Computed values

| Crystal | Symmetry | Method | Energy above hull [meV/atom] | Cohesive energy [eV/atom] | States at Fermi level [per eV per atom] | Unenhanced Sommerfeld coefficient [mJ/(mol K²)] | Density [g/cm³] |
|---|---|---|---|---|---|---|---|
| ordered BaMg0.5Zn1.5Ga2 | No. 115 | r²SCAN | 51 | 2.52 | 0.43 | 5.05 | 5.63 |